DFT results

## InGaS2 (R3m)
DFT (LDA) results
conventional cell volume (hexagonal axes): 272.7 Å³
number of formula units Z: 3
volume per atom: 22.73 Å³

## Sc$_{2}$LaGe$_{3}$ (No. 12)
DFT-r2SCAN results
conventional cell volume: 521.0 Å³
number of atoms in the cell: 24
volume per atom: 21.71 Å³

## AlKTe$_{2}$ (No. 140)
PET-OMAD-S (machine-learned potential) results
unit cell volume: 496.9 Å³
number of formula units Z: 4

## ZnAg$_{2}$Br$_{4}$ (No. 82)
HISS+SOC results
unit-cell volume: 429.7 Å³
number of atoms in the cell: 14

## Pd$_{5}$Co (No. 65)
MACE-MPA-0 (machine-learned potential) results
unit cell volume: 178.0 Å³
number of atoms in the cell: 12
volume per atom: 14.83 Å³

## AgYBaS$_{3}$ (No. 12)
r²SCAN+rVV10 results
unit cell volume: 585.8 Å³
number of formula units Z: 4

## antifluorite Na2Se (Fm-3m)
MS2 results
cell volume (Z = 4): 308.2 Å³

## cubic Laves phase Os$_{2}$Ce
DFT-r2SCAN results
cell volume V (Z = 8): 437.5 Å³

## Ca6AuMg (C2/m)
PET-OMAD-S (machine-learned potential) results
unit-cell volume: 531.1 Å³
number of formula units Z: 2

## ZrLa$_{3}$Sb$_{2}$ (No. 115)
DFT-r2SCAN results
unit cell volume: 186.5 Å³
number of formula units Z: 1

## MoCrN$_{2}$ (No. 164)
DFT-r2SCAN results
volume of the unit cell (4 atoms): 37.48 Å³

## Sn$_{3}$RaBr$_{8}$ (No. 166)
r²SCAN+rVV10 results
unit cell volume (hexagonal axes, Z = 3): 1280 Å³

## Pb6SnSSe6 (R3m)
DFT-r2SCAN results
unit-cell volume (hexagonal axes): 1207 Å³
number of formula units Z: 3

## rock-salt HfC (Fm-3m)
vdW-DF-cx results
cell volume (Z = 4): 98.76 Å³
volume per atom: 12.35 Å³

## ordered GaP$_{0.5}$As$_{0.5}$ (No. 8)
PET-MAD-S 1.6 (machine-learned potential) results
unit cell volume: 343.6 Å³
number of atoms in the cell: 16
volume per atom: 21.48 Å³

## MoScO$_{4}$F (No. 12)
DFT-r2SCAN results
unit cell volume (Z = 4): 465.9 Å³
volume per atom: 16.64 Å³

## La6P4SeS (C2/m)
BEEF-vdW results
unit cell volume: 664.7 Å³
number of atoms in the cell: 24

## SnV (No. 139)
HISS results
conventional cell volume: 147.7 Å³
number of formula units Z: 4

## CuPt$_{2}$W (No. 47)
PET-OMat-S (machine-learned potential) results
cell volume: 58.88 Å³
number of formula units Z: 1

## SnVTiTaS$_{8}$ (No. 10)
BEEF-vdW results
unit cell volume: 266.6 Å³
number of formula units Z: 1

## HfZrO4 (P21)
DFT-PBEsol results
conventional cell volume: 137.5 Å³
number of atoms in the cell: 12
volume per atom: 11.46 Å³

## 4H-silver (No. 194)
TM results
volume of the unit cell: 67.25 Å³
number of atoms in the cell: 4
volume per atom: 16.81 Å³

## Nb$_{2}$Br$_{7}$F$_{3}$ (No. 5)
r²SCAN+rVV10 results
unit cell volume (Z = 4): 1355 Å³

## ScSI (No. 59)
SCAN results
volume of the unit cell (6 atoms): 184.2 Å³

## calcite-type vanadium borate
DFT-HSE06 results
unit-cell volume (hexagonal axes, 30 atoms): 268.2 Å³
volume per atom: 8.940 Å³

## Pb$_{2}$SnNiSr (No. 107)
DFT-r2SCAN results
volume of the conventional unit cell: 264.6 Å³
number of formula units Z: 2

## Ca$_{4}$AsPO (No. 107)
vdW-DF results
volume of the conventional unit cell: 324.1 Å³
number of formula units Z: 2
volume per atom: 23.15 Å³

## AlAuNi (No. 107)
DFT-r2SCAN results
conventional cell volume (Z = 2): 82.32 Å³
volume per atom: 13.72 Å³

## Ga4NbO8 (C2/m)
SevenNet-0 (machine-learned potential) results
unit cell volume: 312.7 Å³
number of formula units Z: 2
volume per atom: 12.03 Å³

## Au$_{2}$K$_{2}$ICl$_{3}$ (No. 8)
DFT-r2SCAN results
cell volume: 579.7 Å³
number of formula units Z: 2
volume per atom: 36.23 Å³

## half-Heusler NiScSb
DFT (LDA) results
unit-cell volume: 211.8 Å³
number of formula units Z: 4

## FeMgF$_{4}$ (No. 65)
r²SCAN+U results
conventional cell volume: 138.8 Å³
number of atoms in the cell: 12